First-principles data

Crystal; Symmetry; Method; Unit cell volume [Å³]; Number of formula units Z
Y4GeAs2S; No. 10; DFT-r2SCAN; 193.0; 1